delta-MoN (P63mc) (at 5 GPa) was studied in SOGGA, where its density of states within about 0.4 eV of the Fermi level equals 0.392 states/eV per atom. Within LDA, Fe<sub>2</sub>PtCu<sub>8</sub> (C2/m, No. 12) is found to have a density of states within about 0.4 eV of the Fermi level of 0.552 states/eV per atom, a spin polarisation near the Fermi level of -39.63 % and a largest spin moment on one atom of 2.636 μB. CaCu<sub>4</sub>P<sub>2</sub> (R-3m, No. 166) was studied in GGA-PBEsol, where its density of states within about 0.4 eV of the Fermi level equals 0.209 states/eV per atom. Within GGA-PBEsol, Ca2Ag7AuP4 (Pm) (+2.4% biaxial strain in the (001) plane) is found to have a density of states within about 0.4 eV of the Fermi level of 0.182 states/eV per atom, an energy relative to the unstrained cell of 8.789 meV/atom and a mean in-plane stress, positive in tension of 3.204 GPa. Y<sub>2</sub>Mo<sub>2</sub>O<sub>7</sub> pyrochlore was studied in optPBE-vdW, where its density of states within about 0.4 eV of the Fermi level equals 0.293 states/eV per atom, its spin polarisation near the Fermi level equals 88.31 % and its largest spin moment on one atom equals 1.703 μB. Within r²SCAN, La<sub>4</sub>In<sub>3</sub> (R-3, No. 148) is found to have a density of states within about 0.4 eV of the Fermi level of 0.942 states/eV per atom, a shear modulus (Hill average) of 18.23 GPa, a Young's modulus (Hill average) of 48.04 GPa, an elastic constant C11 of 75.85 GPa, an elastic constant C12 of 34.32 GPa and an elastic constant C13 of 24.34 GPa. Experimentally, CrPt3 (Pm-3m) has an ordered moment of 2.22 μB (for Cr, 300 K, ordered alloy). Within BEEF-vdW, Cu3Au-type CrPt<sub>3</sub> is found to have a density of states within about 0.4 eV of the Fermi level of 1.146 states/eV per atom, a spin polarisation near the Fermi level of 56.63 % and a largest spin moment on one atom of 2.775 μB. A V<sub>Pd</sub><sup>0</sup> center (next to 3 Tl and 6 Y) in YPdTl (P31m, No. 157) (27-atom cell) was studied in HSEsol, where its density of states within about 0.4 eV of the Fermi level equals 0.503 states/eV per atom. Within GGA-PBEsol, a Zn<sub>Ti</sub> center (site 2 of 2) in titanium trialuminide (I4/mmm, No. 139) (25% Zn) is found to have a density of states within about 0.4 eV of the Fermi level of 0.470 states/eV per atom. Ta3NbAu2 (Fmm2) was studied in v2-sregTM, where its density of states within about 0.4 eV of the Fermi level equals 0.855 states/eV per atom. Br substituting for S (site 2 of 4) in Y5S7 (C2/m) (1 in 21) was studied in r²SCAN, where its density of states within about 0.4 eV of the Fermi level equals 0.237 states/eV per atom. A Pb<sub>Si</sub> center in Pt<sub>3</sub>Si (C2/m, No. 12) (1 in 8) was studied in r²SCAN, where its density of states within about 0.4 eV of the Fermi level equals 0.322 states/eV per atom. A Zn<sub>Pt</sub> center in RhPt<sub>3</sub>Al<sub>4</sub> (R3, No. 146) (1 in 12) was studied in optB88-vdW, where its density of states within about 0.4 eV of the Fermi level equals 0.350 states/eV per atom. Within r²SCAN+SOC, platinum digermanide (P2<sub>1</sub>/c, No. 14) is found to have a density of states within about 0.4 eV of the Fermi level of 0.398 states/eV per atom. Within LDA, Co<sub>11</sub>Pd<sub>3</sub> (P3m1, No. 156) is found to have a density of states within about 0.4 eV of the Fermi level of 1.017 states/eV per atom, a spin polarisation near the Fermi level of -46.81 % and a largest spin moment on one atom of 1.732 μB. Mg<sub>2</sub>PdBi (P4/mmm, No. 123) was studied in optB88-vdW, where its density of states within about 0.4 eV of the Fermi level equals 0.360 states/eV per atom.